Calculated properties

r2SCAN run on HfB2O5 (space group P21/c) finished: binding energy per atom relative to free atoms = 7.16 eV per atom